Computed values

PET-OMat-S (machine-learned potential) predicts that SnZnS2 (space group No. 164) has a unit cell volume (4 atoms) of 83.12 Å³.
PBE+D3(BJ) gives WMo3Se3Te5 (space group No. 6) a conventional cell volume (12 atoms) of 272.0 Å³.
r2SCAN meta-GGA predicts that UCoSbH2 (space group P63/mmc) has a cell volume V (Z = 2) of 134.2 Å³.
DFT (PBE) predicts that Zn3O2S (space group No. 44) has a unit cell volume of 175.3 Å³ and a number of formula units Z of 2.
r2SCAN meta-GGA gives Pt7RuN16 (space group R-3) a unit cell volume (hexagonal axes, Z = 3) of 674.6 Å³.
MACE-MPA-0 (machine-learned potential) predicts that BaEu3Ti4O10 (space group No. 139) has a cell volume V of 499.5 Å³ and a number of atoms in the cell of 36.
DFT-LDA predicts that GeHf2C2Sn (space group No. 156) has a volume of the unit cell of 106.0 Å³ and a number of formula units Z of 1.
r2SCAN-L gives HgF (dimercury difluoride) (space group No. 139) a volume of the conventional unit cell (8 atoms) of 151.6 Å³ and a volume per atom of 18.95 Å³.
r2SCAN meta-GGA gives Ti4In3B2 (space group C2/m) a unit-cell volume (Z = 8) of 1186 Å³.
r2SCAN meta-GGA predicts that NiBe7 (space group Fm-3m) has a unit cell volume of 262.7 Å³, a number of formula units Z of 4 and a volume per atom of 8.210 Å³.
HSE12 gives CuBiTe (space group No. 15) a conventional cell volume of 657.8 Å³ and a number of atoms in the cell of 24.
DFT (PBEsol) predicts that BNbO4 (space group I41/amd) has a cell volume of 212.0 Å³ and a number of atoms in the cell of 24.